{"compound": "H2AlCl5", "space_group": "P1", "method": "SevenNet-l3i5+D3(BJ) (machine-learned potential)", "unit cell volume (Z = 1) [Å³]": 184.4}
{"compound": "NaInSi₂O₆", "space_group": "C2/c, no. 15", "method": "r2SCAN", "cell volume [Å³]": 466.0, "number of formula units Z": 4}
{"compound": "Sr₅O₃", "space_group": "P4/nmm, no. 129", "method": "r2SCAN", "unit-cell volume [Å³]": 2178, "number of atoms in the cell": 80}
{"compound": "ZrTiSi₄", "space_group": "F222, no. 22", "method": "PBEsol", "unit cell volume [Å³]": 361.8, "number of formula units Z": 4}
{"compound": "Cu₂VTe₄", "space_group": "P-42m, no. 111", "method": "HSE06+D3(BJ)", "unit-cell volume [Å³]": 177.0, "number of atoms in the cell": 7}
{"compound": "Co₅NiSe₈", "space_group": "F-43m, no. 216", "method": "PBEsol", "volume of the conventional unit cell (Z = 4) [Å³]": 912.8}
{"compound": "TiNiSi₄", "space_group": "P4/mmm, no. 123", "method": "PBEsol", "unit-cell volume [Å³]": 86.61, "number of atoms in the cell": 6}
{"compound": "beta-tin silicon", "space_group": "I4₁/amd, no. 141", "method": "LDA", "unit cell volume [Å³]": 59.55, "number of atoms in the cell": 4, "volume per atom [Å³]": 14.89}